Simulation summary

1. Cs2Pt3Po4 [Fmmm, orthorhombic]: r2SCAN+rVV10 calculated energy band gap 0.7 eV
2. NiAs-type rhodium monotelluride: HSE06 calculated energy band gap 0.0 eV